{"compound": "Rb2NaBi", "space_group": "P63/mmc", "method": "DFT (PBEsol)", "volume [Å³/atom]": 42}
{"compound": "BaTiTe3", "space_group": "P63/mmc", "method": "r²SCAN+rVV10", "interband ε2 (3 eV)": 8.7, "interband ε2 (5 eV)": 8.1}